Calculated properties

crystal & space group & method & result \\
\hline
2H-CuAlO2 & P63/mmc & PBEsol & conventional cell volume (Z = 2) 79.42 Å³ \\
Rb2ZnBr4 & I4/mmm & AM05 & conventional cell volume 474.6 Å³; number of formula units Z 2; volume per atom 33.90 Å³ \\